First-principles data

Calculations on interstitial H in alpha-SnO [P4/nmm] (in the growth that favours it most) with r2SCAN+rVV10 with HSE06 band edges yield a formation energy E_f of the defect with charge +1 for a Fermi level at the top of the valence band of 1.74 eV, a formation energy E_f of the defect with charge 0 for a Fermi level at the top of the valence band of 2.00 eV and a formation energy E_f of the defect with charge -1 for a Fermi level at the top of the valence band of 2.65 eV.
With r2SCAN with HSE06 band edges, we obtain for S_{O} in Dy2OS2 [P21/c] (under the most favorable growth conditions for the defect) a formation energy E_f of the defect with charge 0 for a Fermi level at the top of the valence band of 1.72 eV.
With r2SCAN with HSE06 band edges, we obtain for Cl on O's site in SnB4O7 [Pmn21] (site 2a at 0 0.77 0.34, in the growth that favours it most) (remark: further charges may be stable) a formation energy E_f of the defect with charge +1 for a Fermi level at the top of the valence band of 1.32 eV, a formation energy E_f of the defect with charge 0 for a Fermi level at the top of the valence band of 5.52 eV and a formation energy E_f of the defect with charge -1 for a Fermi level at the top of the valence band of 10.54 eV.
Calculations on V_{Ca} in antifluorite dicalcium germanide (under the most favorable growth conditions for the defect) with r2SCAN with HSE06 band edges (remark: further charges may be stable) yield a formation energy E_f of the defect with charge +2 for a Fermi level at the top of the valence band of 1.90 eV, a formation energy E_f of the defect with charge +1 for a Fermi level at the top of the valence band of 2.76 eV, a formation energy E_f of the defect with charge 0 for a Fermi level at the top of the valence band of 2.80 eV, a formation energy E_f of the defect with charge -1 for a Fermi level at the top of the valence band of 3.15 eV and a formation energy E_f of the defect with charge -2 for a Fermi level at the top of the valence band of 3.62 eV.
With r2SCAN+rVV10 with HSE06 band edges, we obtain for C on As's site in Al2SbAs [I-42d] (in the growth that favours it most) a formation energy E_f of the defect with charge 0 for a Fermi level at the top of the valence band of 1.91 eV and a formation energy E_f of the defect with charge -1 for a Fermi level at the top of the valence band of 1.95 eV.
With r2SCAN+rVV10 with HSE06 band edges, we obtain for Li on Hg's site in Rb2Hg3S4 [Ibam] (site 4a at 0 0 0.25, in the growth that favours it most) a formation energy E_f of the defect with charge +1 for a Fermi level at the top of the valence band of -0.15 eV and a formation energy E_f of the defect with charge -1 for a Fermi level at the top of the valence band of 1.47 eV.
Calculations on Er_{Ba} in BaHfSi3O9 [P-6c2] (under the most favorable growth conditions for the defect) with r2SCAN with HSE06 band edges yield a formation energy E_f of the defect with charge +1 for a Fermi level at the top of the valence band of -1.98 eV, a formation energy E_f of the defect with charge 0 for a Fermi level at the top of the valence band of 3.29 eV and a formation energy E_f of the defect with charge -1 for a Fermi level at the top of the valence band of 9.76 eV.
With r2SCAN with HSE06 band edges, we obtain for F vacancy in Ba2Y(CO3)2F3 [Pbcn] (site 4c at 0 0.1 0.25, in the growth that favours it most) (remark: further charges may be stable) a formation energy E_f of the defect with charge +1 for a Fermi level at the top of the valence band of -2.68 eV, a formation energy E_f of the defect with charge 0 for a Fermi level at the top of the valence band of 2.61 eV and a formation energy E_f of the defect with charge -1 for a Fermi level at the top of the valence band of 8.52 eV.
Calculations on Br on S's site in Ag3PS4 [Pmn21] (site 4b at 0.22 0.66 0.57, in the growth that favours it most) with r2SCAN with HSE06 band edges yield a formation energy E_f of the defect with charge +1 for a Fermi level at the top of the valence band of 0.14 eV, a formation energy E_f of the defect with charge 0 for a Fermi level at the top of the valence band of 1.38 eV and a formation energy E_f of the defect with charge -1 for a Fermi level at the top of the valence band of 2.38 eV.
Calculations on V_{Rh} in RhPSe [P213] (under the most favorable growth conditions for the defect) with r2SCAN with HSE06 band edges (remark: further charges may be stable) yield a formation energy E_f of the defect with charge +3 for a Fermi level at the top of the valence band of 1.60 eV, a formation energy E_f of the defect with charge +2 for a Fermi level at the top of the valence band of 1.87 eV, a formation energy E_f of the defect with charge +1 for a Fermi level at the top of the valence band of 2.29 eV, a formation energy E_f of the defect with charge 0 for a Fermi level at the top of the valence band of 2.87 eV, a formation energy E_f of the defect with charge -1 for a Fermi level at the top of the valence band of 3.85 eV and a formation energy E_f of the defect with charge -2 for a Fermi level at the top of the valence band of 4.96 eV.
Calculations on V_{Bi} in Sr4Bi2O [I4/mmm] (under the most favorable growth conditions for the defect) with r2SCAN+rVV10 with HSE06 band edges (remark: By its imaginary polar vibration the perfect crystal would distort at 0 K, and these numbers are for the undistorted form) yield a formation energy E_f of the defect with charge +2 for a Fermi level at the top of the valence band of -0.89 eV, a formation energy E_f of the defect with charge +1 for a Fermi level at the top of the valence band of -0.40 eV and a formation energy E_f of the defect with charge 0 for a Fermi level at the top of the valence band of 1.01 eV.
With r2SCAN+rVV10 with HSE06 band edges, we obtain for S vacancy in La3SbS6 [Cmc21] (site 8b at 0.16 0.24 0.78, in the growth that favours it most) (remark: further charges may be stable) a formation energy E_f of the defect with charge 0 for a Fermi level at the top of the valence band of 1.73 eV.
With r2SCAN with HSE06 band edges, we obtain for interstitial Lu in Lu2ZrO5 [Cmcm] (in the growth that favours it most) a formation energy E_f of the defect with charge +3 for a Fermi level at the top of the valence band of -10.48 eV, a formation energy E_f of the defect with charge +2 for a Fermi level at the top of the valence band of -5.86 eV and a formation energy E_f of the defect with charge +1 for a Fermi level at the top of the valence band of -1.50 eV.
Calculations on F_{O} in C16H13ClO2S [P-1] (2i site at (0.31, 0.68, 0.3), in equilibrium with the host's decomposition products) with r2SCAN+rVV10 with HSE06 band edges yield a formation energy E_f of the defect with charge +1 for a Fermi level at the top of the valence band of -0.09 eV, a formation energy E_f of the defect with charge 0 for a Fermi level at the top of the valence band of 0.63 eV and a formation energy E_f of the defect with charge -1 for a Fermi level at the top of the valence band of 2.30 eV.
With r2SCAN with HSE06 band edges, we obtain for Li_{Mg} in MgZn2(AsO4)2 [P21/c] (under the most favorable growth conditions for the defect) (remark: further charges may be stable) a formation energy E_f of the defect with charge 0 for a Fermi level at the top of the valence band of 2.32 eV and a formation energy E_f of the defect with charge -1 for a Fermi level at the top of the valence band of 3.83 eV.
Calculations on V_{Mg} in MgBeSn2As4 [I-4] (under the most favorable growth conditions for the defect) with r2SCAN+rVV10 with HSE06 band edges yield a formation energy E_f of the defect with charge +4 for a Fermi level at the top of the valence band of 2.34 eV, a formation energy E_f of the defect with charge +3 for a Fermi level at the top of the valence band of 1.83 eV, a formation energy E_f of the defect with charge +2 for a Fermi level at the top of the valence band of 1.44 eV, a formation energy E_f of the defect with charge +1 for a Fermi level at the top of the valence band of 1.50 eV, a formation energy E_f of the defect with charge 0 for a Fermi level at the top of the valence band of 1.76 eV and a formation energy E_f of the defect with charge -1 for a Fermi level at the top of the valence band of 2.60 eV.